Crystal  Space group  Method  Conventional cell volume [Å³]  Number of formula units Z
F3MnO4Rb2S  P21/c  r2SCAN+U  718.1  4